First-principles data

Formula  Space group  Functional  Result
YAlGe  Cmcm  r²SCAN  Y 4d PDOS per atom integrated over occupied states 2.2; occupied Y 4d band centre relative to E$_{F}$ -2.36 eV; Al 3p PDOS per atom integrated over occupied states 2.0; occupied Al 3p band centre relative to E$_{F}$ -3.91 eV; Ge 4s PDOS per atom integrated over occupied states 1.3; occupied Ge 4s band centre relative to E$_{F}$ -8.77 eV
Li2CdI4  I-4  r²SCAN+rVV10  Cd 4d PDOS per atom integrated over occupied states 10; VBM-referenced center of mass of the occupied Cd 4d partial DOS -7.55 eV; I 5p PDOS per atom integrated over occupied states 5.6; VBM-referenced center of mass of the occupied I 5p partial DOS -1.20 eV
La$_{3}$NiGa$_{5}$  P$\bar{6}$2m  r²SCAN  Ga 4s PDOS per atom integrated over occupied states 1.1; occupied Ga 4s band centre relative to E$_{F}$ -6.07 eV; Ga 4p PDOS per atom integrated over occupied states 2.1; occupied Ga 4p band centre relative to E$_{F}$ -2.33 eV
Sr$_{2}$PtP  P2$_{1}$/m  r²SCAN+rVV10  Pt 5d PDOS per atom integrated over occupied states 9.3; occupied Pt 5d band centre relative to E$_{F}$ -3.41 eV; P 3p PDOS per atom integrated over occupied states 4.5; occupied P 3p band centre relative to E$_{F}$ -3.24 eV
CaPtCuGa$_{2}$  P4/nmm  r²SCAN  Pt 5d PDOS per atom integrated over occupied states 9.1; occupied Pt 5d band centre relative to E$_{F}$ -3.70 eV; Cu 3d PDOS per atom integrated over occupied states 9.7; occupied Cu 3d band centre relative to E$_{F}$ -3.40 eV; Ga 4s PDOS per atom integrated over occupied states 1.3; occupied Ga 4s band centre relative to E$_{F}$ -6.69 eV
LiGaV4O8  I-4  r²SCAN+U  Ga 4s PDOS per atom integrated over occupied states 0.5; VBM-referenced center of mass of the occupied Ga 4s partial DOS -7.86 eV; Ga 4p PDOS per atom integrated over occupied states 0.7; VBM-referenced center of mass of the occupied Ga 4p partial DOS -6.07 eV; V 3d PDOS per atom integrated over occupied states 3.1; VBM-referenced center of mass of the occupied V 3d partial DOS -2.44 eV
BeTe  R$\bar{3}$m  r²SCAN+rVV10  Te 5s PDOS per atom integrated over occupied states 1.5; VBM-referenced center of mass of the occupied Te 5s partial DOS -11.05 eV; Te 5p PDOS per atom integrated over occupied states 4.1; VBM-referenced center of mass of the occupied Te 5p partial DOS -2.86 eV
Ca$_{3}$MgAg$_{4}$  P4/mmm  r²SCAN  Ag 4d PDOS per atom integrated over occupied states 9.9; occupied Ag 4d band centre relative to E$_{F}$ -5.11 eV
Rb$_{5}$KBr$_{6}$  C2/m  r²SCAN+rVV10  Rb 4p PDOS per atom integrated over occupied states 6.0; VBM-referenced center of mass of the occupied Rb 4p partial DOS -8.69 eV; K 3p PDOS per atom integrated over occupied states 6.0; VBM-referenced center of mass of the occupied K 3p partial DOS -11.46 eV; Br 4p PDOS per atom integrated over occupied states 5.8; VBM-referenced center of mass of the occupied Br 4p partial DOS -0.40 eV
CsAcO$_{2}$  P6$_{3}$/mmc  r²SCAN  Cs 5p PDOS per atom integrated over occupied states 5.9; VBM-referenced center of mass of the occupied Cs 5p partial DOS -8.05 eV; Ac 6d PDOS per atom integrated over occupied states 1.2; VBM-referenced center of mass of the occupied Ac 6d partial DOS -1.36 eV; Ac 5f PDOS per atom integrated over occupied states 0.5; VBM-referenced center of mass of the occupied Ac 5f partial DOS -1.07 eV
Sr$_{20}$Ta$_{8}$O$_{39}$  P1  r²SCAN  Ta 5d PDOS per atom integrated over occupied states 2.5; occupied Ta 5d band centre relative to E$_{F}$ -7.23 eV; O 2p PDOS per atom integrated over occupied states 5.1; occupied O 2p band centre relative to E$_{F}$ -5.93 eV
Eu$_{2}$(CN$_{2}$)Cl$_{2}$  C2/m  r²SCAN  Eu 5d PDOS per atom integrated over occupied states 0.9; VBM-referenced center of mass of the occupied Eu 5d partial DOS -6.14 eV; Eu 4f PDOS per atom integrated over occupied states 7.0; VBM-referenced center of mass of the occupied Eu 4f partial DOS -0.19 eV; C 2p PDOS per atom integrated over occupied states 1.9; VBM-referenced center of mass of the occupied C 2p partial DOS -7.73 eV